DFT results

crystal & space group & system & measured & functional & remark & formation energy [eV/atom] \\
\hline
cubic Rh-Al compound Rh$_{7}$Al & Fm$\bar{3}$m & - & - & r2SCAN & - & -0.28 \\
YRuPdSi2 & I-4m2 & - & - & r2SCAN & - & -0.96 \\
Al3.75Fe0.25C3 & R-3m & random alloy & - & r2SCAN & - & -0.14 \\
tetragonal lead iridium oxide (Pb$_{2}$IrO$_{4}$) & I4/mmm & - & - & LDA & - & -1.18 \\
KNaMnBr4 & P21/m & - & - & r2SCAN+U+rVV10 & - & -1.57 \\
Al4Rh2O9 & P-3c1 & - & - & HSE06 & - & -2.36 \\
(SF3)(BF4) & P213 & - & (SF3)(BF4) (phase not stated): formation enthalpy = -2025 kJ/mol (298 K) & rev-vdW-DF2 & - & -2.23 \\
hexagonal Sc-Ru-Ga-Al compound Sc$_{3}$RuGa$_{2}$Al$_{3}$ & P$\bar{6}$2m & - & - & r2SCAN & - & -0.72 \\
monoclinic V-Co-Pt compound V$_{2}$Co$_{3}$Pt & C2 & - & - & PBEsol & - & -0.22 \\
FrAs4O6I & P6/mmm & - & - & r2SCAN+rVV10 & - & -1.41 \\
cubic Hf-Co-Pd-Zn compound HfCoPdZn & F$\bar{4}$3m & - & - & r2SCAN & - & -0.46 \\
LaMgPO & R-3m & - & - & mBEEF & doubtful: it includes the strain energy of another functional's geometry & -2.29 \\
ZnGa3ON3 & P1 & - & - & r2SCAN & - & -0.87 \\
triclinic BaAg$_{2}$SnTeS$_{2}$Se & P1 & - & - & r2SCAN & - & -0.83 \\
Ni2GaSiGe2 & P1 & - & - & r2SCAN & - & -0.22 \\
triclinic silver fluoride (Ag$_{5}$F$_{7}$) & P$\bar{1}$ & - & - & r2SCAN & - & -1.25 \\